First-principles data

Ca1 Sc1 Zn2 (#123) by r2SCAN -> ΔEf -0.27 eV per atom
YbHgPb (P63/mmc) by r2SCAN -> abs. cross section per particle volume (small sphere in water, 400–700 nm) 17 μm²/μm³, abs. cross section per particle volume (small sphere in water, 700–1350 nm) 4.5 μm²/μm³